DFT results

formula & space group & method & result \\
\hline
GdOs2B2 & Fddd & PBE+U & conventional cell volume 597.6 Å³; number of atoms in the cell 40 \\
MgSn5 & P-6m2 & DFT (PBEsol) & volume of the conventional unit cell (Z = 1) 153.1 Å³ \\
NbF4 & I4/mmm & r2SCAN meta-GGA & cell volume 136.2 Å³; number of atoms in the cell 10 \\
MoNi2 & Fd-3m & WC & cell volume 285.7 Å³; number of formula units Z 8 \\